At the r2SCAN level, Ti4WPd3 (space group P4/mmm) shows a Ti 3d electron count per atom (filled states) of 2.8, a DOS-weighted average of E − EF over occupied Ti 3d states of -1.92 eV, a W 5d electron count per atom (filled states) of 5.2, a DOS-weighted average of E − EF over occupied W 5d states of -2.05 eV, a Pd 4d electron count per atom (filled states) of 9.2 and a DOS-weighted average of E − EF over occupied Pd 4d states of -3.85 eV. According to r2SCAN, ZnYPO (space group R-3m, no. 166) has an O 2p electron count per atom (filled states) of 4.9 and an occupied O 2p band centre relative to the VBM of -4.46 eV. According to r²SCAN+rVV10, C12H12AlCl2N (space group P2_1, no. 4) has a N 2p electron count per atom (filled states) of 3.3, an occupied N 2p band centre relative to the VBM of -5.59 eV, a H 1s electron count per atom (filled states) of 0.7, an occupied H 1s band centre relative to the VBM of -5.51 eV, an Al 3p electron count per atom (filled states) of 0.9 and an occupied Al 3p band centre relative to the VBM of -3.12 eV. According to r²SCAN+rVV10, Ba6SbSe2I3 (space group C2/m, no. 12) has a Ba 5p electron count per atom (filled states) of 6.0, a DOS-weighted average of E − EF over occupied Ba 5p states of -14.92 eV, a Sb 5s electron count per atom (filled states) of 1.8, a DOS-weighted average of E − EF over occupied Sb 5s states of -8.97 eV, a Sb 5p electron count per atom (filled states) of 5.0 and a DOS-weighted average of E − EF over occupied Sb 5p states of -2.15 eV. At the r2SCAN level, In2RhS4 (space group Imma) shows an In 5s electron count per atom (filled states) of 1.1, a DOS-weighted average of E − EF over occupied In 5s states of -6.67 eV, an In 5p electron count per atom (filled states) of 1.5, a Rh 4d electron count per atom (filled states) of 7.9, a DOS-weighted average of E − EF over occupied Rh 4d states of -3.07 eV and a S 3p electron count per atom (filled states) of 4.5. At the r2SCAN level, Ga2Cu2Hf (space group I4/mmm, no. 139) shows a Ga 4p electron count per atom (filled states) of 2.7 and a DOS-weighted average of E − EF over occupied Ga 4p states of -3.31 eV. According to r2SCAN, NbPd12In3 (space group P4/mmm) has a Nb 4d electron count per atom (filled states) of 3.9, a DOS-weighted average of E − EF over occupied Nb 4d states of -3.27 eV, a Pd 4d electron count per atom (filled states) of 9.3, a DOS-weighted average of E − EF over occupied Pd 4d states of -2.72 eV, an In 5s electron count per atom (filled states) of 1.1 and a DOS-weighted average of E − EF over occupied In 5s states of -5.87 eV. According to r²SCAN+rVV10, C12H13Br2N3Pd (space group P-1, no. 2) has a C 2p electron count per atom (filled states) of 2.7, an occupied C 2p band centre relative to the VBM of -5.07 eV, a Br 4p electron count per atom (filled states) of 5.5 and an occupied Br 4p band centre relative to the VBM of -1.26 eV. At the r²SCAN+rVV10 level, C10H12I4N2Pb (space group P2_1/c, no. 14) shows a N 2p electron count per atom (filled states) of 3.9, an occupied N 2p band centre relative to the VBM of -9.03 eV, a H 1s electron count per atom (filled states) of 0.6, an occupied H 1s band centre relative to the VBM of -7.29 eV, a Pb 6s electron count per atom (filled states) of 2.0 and an occupied Pb 6s band centre relative to the VBM of -7.05 eV. At the r2SCAN level, GaIn (space group C2/m, no. 12) shows an In 5s electron count per atom (filled states) of 1.2, a DOS-weighted average of E − EF over occupied In 5s states of -4.84 eV, an In 5p electron count per atom (filled states) of 1.7, a DOS-weighted average of E − EF over occupied In 5p states of -3.47 eV, a Ga 4s electron count per atom (filled states) of 1.2 and a DOS-weighted average of E − EF over occupied Ga 4s states of -5.67 eV. According to r2SCAN, SnRhTi2 (space group P4/mmm, no. 123) has a Sn 5p electron count per atom (filled states) of 3.1 and a DOS-weighted average of E − EF over occupied Sn 5p states of -3.56 eV. At the r2SCAN level, Ru4Tm3Ge13 (space group Pm-3n, no. 223) shows a Tm 5d electron count per atom (filled states) of 2.1, a DOS-weighted average of E − EF over occupied Tm 5d states of -3.19 eV, a Ru 4d electron count per atom (filled states) of 7.5, a DOS-weighted average of E − EF over occupied Ru 4d states of -2.67 eV, a Ge 4s electron count per atom (filled states) of 1.4 and a DOS-weighted average of E − EF over occupied Ge 4s states of -8.41 eV. At the r2SCAN level, Sc4BSeS2 (space group I-4m2, no. 119) shows a Sc 3d electron count per atom (filled states) of 1.8, a DOS-weighted average of E − EF over occupied Sc 3d states of -3.10 eV, a B 2p electron count per atom (filled states) of 2.8, a DOS-weighted average of E − EF over occupied B 2p states of -1.30 eV, a Se 4p electron count per atom (filled states) of 4.7 and a DOS-weighted average of E − EF over occupied Se 4p states of -5.09 eV. At the r2SCAN level, ZnLaSi2 (space group I4_1/amd, no. 141) shows a La 5d electron count per atom (filled states) of 2.5, a DOS-weighted average of E − EF over occupied La 5d states of -2.83 eV, a La 4f electron count per atom (filled states) of 0.2, a DOS-weighted average of E − EF over occupied La 4f states of -1.66 eV, a Zn 3d electron count per atom (filled states) of 9.9 and a DOS-weighted average of E − EF over occupied Zn 3d states of -7.94 eV. At the r2SCAN level, ScMn3Si2 (space group P6/mmm) shows a Sc 3d electron count per atom (filled states) of 1.9, a DOS-weighted average of E − EF over occupied Sc 3d states of -1.84 eV, a Mn 3d electron count per atom (filled states) of 5.8, a DOS-weighted average of E − EF over occupied Mn 3d states of -2.72 eV, a Si 3p electron count per atom (filled states) of 3.2 and a DOS-weighted average of E − EF over occupied Si 3p states of -3.87 eV. At the r2SCAN level, Pt7ScCa2Ge3 (space group I-4m2, no. 119) shows a Ge 4p electron count per atom (filled states) of 3.1 and a DOS-weighted average of E − EF over occupied Ge 4p states of -3.88 eV.